Compound  Space group  System  Functional  Remark  Result
Ba₂MnInSe₅  Cmc2₁  -  r²SCAN+rVV10  -  elastic stiffness C44 7.1 GPa; elastic stiffness C55 24.9 GPa; elastic stiffness C66 21.7 GPa
Ti₄Cu₃  I4/mmm  -  r2SCAN meta-GGA  -  density of states within about 0.2 eV of the Fermi energy 0.585 states/eV per atom
Na₂TlPuBr₆  R3  -  r²SCAN+rVV10 shifted to the HSE06 gap  -  no(589 nm) 1.80; refractive index for 589 nm light polarised parallel to the c-axis 1.79
K6O2S  P-31m  -  PET-OMat-S (machine-learned potential)  without LO-TO splitting  highest Γ-point phonon frequency 277 1/cm
Sc2RuGa2  C2/m  -  r2SCAN meta-GGA  -  average volume of scandium atoms by Bader partitioning 11.8 Å³; average volume of ruthenium atoms by Bader partitioning 23.6 Å³; average volume of gallium atoms by Bader partitioning 21.5 Å³
Y8CN3S3  R-3m  -  r2SCAN meta-GGA  -  volume 18.8 Å³ per atom
ThPu2I6  R3m  -  r²SCAN+rVV10  -  net magnetic moment μ 0.00 μB/atom
C₁₅H₁₁Cl₂NOS  P-1  -  r²SCAN+rVV10  -  electron m* at 18° relative to the c axis 2.4 m0; me* (25° from [1−10]) 5.0 m0; me* (6° from [110]) 9.8 m0
Sr₅PdPt  P2₁/m  -  r2SCAN meta-GGA  -  free-carrier plasma frequency 1.94 eV; Fermi-surface rms average of vF 3.30 ×10⁵ m/s; product of electrical resistivity ρ and carrier mean free path λ 45.5 ×10⁻¹⁶ Ω m²; lowest plasma frequency ωp 1.44 eV; maximum plasma frequency 2.30 eV; resistivity–mean free path product along the best axis 33.2 ×10⁻¹⁶ Ω m²
KCoCl3  -  (10-10) film, about 12 Å thick (on the ordered crystal's own axes)  SOGGA  -  vacuum work function 4.59 eV
K₃Ag₃As₂  R-3m  conduction-band electrons  r²SCAN with spin–orbit coupling  -  maximum PF/τ at room temperature with a Seebeck coefficient of at least 100 μV/K in magnitude 4.0 ×10¹⁰ W/(m K² s); maximum PF/τ at 600 K with a Seebeck coefficient of at least 100 μV/K in magnitude 31 ×10¹⁰ W/(m K² s)
Au₂Ga₂Sb  P-3m1  -  r2SCAN meta-GGA  -  net magnetic moment μ 0.00 μB/atom
F-43m GaSb(100) on P63cm GdInO3(10-10)  -  -  r²SCAN+rVV10 with HSE06 band edges  4f levels left out  ΔEv (GaSb relative to GdInO₃) 2.88 eV; ΔEc (GaSb relative to GdInO₃) -0.04 eV
double perovskite Ba₂CaWO₆  Fm-3m  conduction-band electrons  HSE06 with spin–orbit coupling  -  Seebeck coefficient at room temperature and a carrier concentration of 1e+18 cm⁻³ -597 uV/K; Seebeck coefficient at room temperature and a carrier concentration of 1e+19 cm⁻³ -400 uV/K; Seebeck coefficient at room temperature and a carrier concentration of 1e+20 cm⁻³ -209 uV/K; Seebeck coefficient at room temperature and a carrier concentration of 1e+21 cm⁻³ -70 uV/K
a-Ca₀.₆Be₀.₄O/GaN  -  -  r²SCAN with hybrid band edges  a learned potential made the glass  ΔEv (GaN relative to Ca0.6Be0.4O) 1.244 eV
Ruddlesden–Popper Ba₃Zr₂O₇  -  -  r2SCAN meta-GGA  -  ρ 6.08 g/cm3; formation energy with respect to competing phases -1 meV atom⁻¹; cohesive energy of the solid 6.59 eV per atom